Computed values

YBi3Se4F4 in P3m1, #156 by rVV10 => hole mass (harmonic mean over directions) 1.312 m_e, shear modulus (Hill average) 15.30 GPa, Young's modulus (Hill average) 39.04 GPa, elastic constant C11 96.23 GPa, elastic constant C12 37.84 GPa, elastic constant C13 19.14 GPa
Li2CdSiS2Se2 in C2, #5 by mTASK => hole mass (harmonic mean over directions) 1.592 m_e
B7N4P3 in I-4m2, #119 by mBJ => hole mass (harmonic mean over directions) 0.439 m_e
CaMg3H4N4 in P2, #3 by DFT-r2SCAN (remark: doubtful) => hole mass (harmonic mean over directions) 1.810 m_e
K2SBr6 in Fm-3m, #225 by DFT-r2SCAN (remark: doubtful) => hole mass (harmonic mean over directions) 1.043 m_e
C10H6S2 in P-1, #2, P = 0.5 GPa by rVV10 (remark: doubtful) => hole mass (harmonic mean over directions) 2.779 m_e
NaLaTe2 in P-3m1 by DFT-PBEsol => hole mass (harmonic mean over directions) 0.444 m_e, shear modulus (Hill average) 15.21 GPa, Young's modulus (Hill average) 38.51 GPa, elastic constant C11 53.48 GPa, elastic constant C12 22.07 GPa
LiBaAs in P6_3/mmc, #194 by BLYP => hole mass (harmonic mean over directions) 0.285 m_e
ordered AlAs0.25Sb0.75 in Pmm2, #25 by DFT-HSE06 (remark: doubtful) => hole mass (harmonic mean over directions) 0.223 m_e
In5Ga3Se8 in P3m1, -1% uniaxial strain along [11-20] by rev-vdW-DF2 => hole mass (harmonic mean over directions) 0.257 m_e, energy relative to the unstrained cell 0.576 meV/atom, uniaxial stress, positive in tension -0.630 GPa
caesium hydride in Pm-3m, #221, (111)-plane biaxial strain: +2% by DFT-r2SCAN => hole mass (harmonic mean over directions) 0.522 m_e, energy relative to the unstrained cell 1.370 meV/atom, mean in-plane stress, positive in tension 0.431 GPa
Na4SrTe2F2 in P4/mmm, #123 by r2SCAN+D4 => hole mass (harmonic mean over directions) 1.017 m_e
Cd5SnS4Te2 in P3m1, #156 by DFT-r2SCAN => hole mass (harmonic mean over directions) 0.336 m_e
C14H12Br4 in P-1, #2, P = 1.5 GPa by rVV10 => hole mass (harmonic mean over directions) 1.151 m_e
AgAsCO in P21/m by rVV10 => hole mass (harmonic mean over directions) 0.450 m_e, shear modulus (Hill average) 6.29 GPa, Young's modulus (Hill average) 16.41 GPa, Poisson's ratio (Hill average) 0.304
VPb2Cl6 in C2/m, #12 by rVV10 => hole mass (harmonic mean over directions) 2.200 m_e, shear modulus (Hill average) 12.74 GPa, Young's modulus (Hill average) 33.31 GPa, largest spin moment on one atom 2.536 μB, Poisson's ratio (Hill average) 0.307
C10H4Cl2N4Te4 in P21/c by r2SCAN+D3(BJ) => hole mass (harmonic mean over directions) 1.169 m_e